Simulation summary

Crystal & Symmetry & Case & Method & Remark & Optical absorption edge taken at α = 1 μm⁻¹ [eV] \\
\hline
MgTiN$_{2}$ & R-3m, no. 166 & - & r2SCAN with independent particles and HSE06's gap, where absorption reaches 1 per μm & by direct transitions alone, 1.28 eV above the indirect gap & 2.59 \\
MgP4 & P21/c & gap: HSE06, wavelength: 589, thickness: 500 & r2SCAN with independent particles and HSE06's gap, where absorption reaches 1 per μm & by direct transitions alone, 0.68 eV above the indirect gap & 1.81 \\